WC run on SrBiF5 (C2/c, no. 15), (110) surface plane, 8.4 Å thick film finished: calculated min. direct gap = 5.069 eV
OFR2 run on CdI2-type MgI2 (P-3m1) finished: ΔHf = -1.12 eV/atom; vs observed: formation enthalpy -364 kJ/mol (trigonal)
r2SCAN with spin–orbit coupling run on Ni12IrPt3 (P4/mmm) finished: magnetization due to electron spin = 0.75 T
BLYP run on BaZrN2 (P4/nmm, no. 129), external pressure of 8 GPa finished: lowest ω_opt(Γ) (< 0 if imaginary) = 85.38 1/cm
DFT-HSE06 run on Ir5Co3 (P4/mmm, no. 123) finished: total magnetic moment per atom = 0.80 μ_B/atom
DFT-r2SCAN run on Ba6Ca6Mg(CO3)13 (R3, no. 146) finished: convex hull distance ΔE_hull = 2 meV/atom, atomization energy per atom = 6.06 eV/atom, D_calc = 3.71 g/cm3; vs observed: Ba6Ca6Mg(CO3)13 (benstonite, R-3): density 3.596 g/cm³
DFT-r2SCAN run on Ba8PtP2 (C2/m, no. 12) finished: minimum barium–platinum bond distance d_min = 3.16 Å, minimum barium–phosphorus bond distance d_min = 3.18 Å
r2SCAN+rVV10 run on BaYMnSe4 (P-1, no. 2) (remark: has imaginary modes; without LO-TO splitting) finished: highest phonon wavenumber at q = 0 (without LO–TO splitting) = 272 1/cm
DFT-r2SCAN run on Zn3Al5 (P-1, no. 2) finished: avg. Bader charge (Zn) = -0.74 e, avg. Bader charge (Al) = 0.44 e
DFT-r2SCAN run on AgS2 (Pa-3, no. 205) (remark: metallic, and in good metals electrons carry most of the heat) finished: bulk-to-shear modulus ratio = 3.06, speed of sound (longitudinal) = 4.41 km/s, vt = 2.10 km/s, average sound velocity = 2.37 km/s, θD = 260 K, theoretical minimum κL = 0.65 W m⁻¹ K⁻¹
DFT-r2SCAN run on Ta3Se4 (P63/m, no. 176) finished: calculated band gap Eg = 0.00 eV
DFT-r2SCAN run on Mg2Ir2Ge (P4/mbm, no. 127) finished: mean interband ε″ (800–2500 nm) = 9.9
r2SCAN+rVV10 run on Cs2DyCl5 (Pnma, no. 62) (remark: has imaginary modes) finished: most negative vibrational frequency of the lattice = -13 1/cm, maximum phonon frequency = 300 1/cm
DFT-r2SCAN run on RbK2LiGe3Si (P212121) finished: D_calc = 2.88 g/cm3, formation energy with respect to competing phases = 2 meV/atom, atomization energy per atom = 2.83 eV/atom
DFT-HSE06 run on RbNaNiAs2 (Cmcm) finished: calculated minimum direct energy gap = 1.51 eV, calculated energy gap including spin-orbit interaction = 1.42 eV
DFT-r2SCAN run on Hf3GeO8 (P-43m, no. 215) finished: calculated minimum direct energy gap = 4.93 eV, calculated energy gap including spin-orbit interaction = 4.89 eV